## FeOBr in Pmmn
r2SCAN+U+rVV10 results
energy of formation: -1.23 eV/atom

## HfSnZnN in Cmcm
PET-OMat-S (machine-learned potential) results
remark: doubtful: it includes the strain energy of another functional's geometry
energy of formation: -0.28 eV/atom

## Y2ScAg3 in P4/mmm
r²SCAN results
energy of formation: -0.29 eV/atom

## C₁₅H₁₁NO₂S₆ in P1̄
r2SCAN+rVV10 results
energy of formation: 0.03 eV/atom

## SrRuO₃ in P2₁/m
rSCAN results
energy of formation: -1.98 eV/atom

## Mo4N3 in I4/mmm
RPA@r2SCAN results
energy of formation: -0.19 eV/atom

## pyrochlore Ca₂Ir₂O₇
r²SCAN results
energy of formation: -1.79 eV/atom

## Pt₄Ag in I4/m
r2SCAN+D3(BJ) results
energy of formation: 0.02 eV/atom

## IrPt₂Sn₄ in R3̄m
r²SCAN results
energy of formation: -0.42 eV/atom

## YPd₂In₃ in P6/mmm
PET-OMAD-S (machine-learned potential) results
energy of formation: -0.56 eV/atom

## TiVSb in I4/mmm
r²SCAN results
energy of formation: -0.42 eV/atom

## PtMoSe₄ in C2/m
LDA results
remark: doubtful: it includes the strain energy of another functional's geometry
energy of formation: -0.28 eV/atom

## RuOF2 in Immm
r2SCAN+rVV10 results
energy of formation: -1.65 eV/atom

## MgZn2Ga2 in I4/mmm
r²SCAN results
energy of formation: -0.04 eV/atom

## Hf₃MnO in Pm3̄m
revTPSS results
energy of formation: -0.98 eV/atom

## Sc₂Sb₂Se₃S₃ in Pm
rVV10 results
energy of formation: -1.07 eV/atom

## SrLa₃Rh₈ in R3m
r²SCAN results
energy of formation: -0.62 eV/atom

## La4CoAl in P21/m
r²SCAN results
energy of formation: -0.12 eV/atom

## ZrCuSiP in P4/nmm
r²SCAN results
energy of formation: -0.79 eV/atom

## ordered WS₀.₅Te₁.₅ in P3̄m1
LDA results
remark: doubtful: it includes the strain energy of another functional's geometry
energy of formation: -0.28 eV/atom

## VMnB in P6̄2m
r²SCAN results
energy of formation: -0.54 eV/atom

## Cu3SbSe4 in I-42m
optB86b-vdW results
energy of formation: -0.14 eV/atom
expt.: formation enthalpy = -178.6 kJ/mol (298 K, EMF)

## TaMn3Rh4 in P4/mmm
r²SCAN results
energy of formation: -0.57 eV/atom

## Ba₂CuZn in Amm2
r²SCAN results
energy of formation: -0.07 eV/atom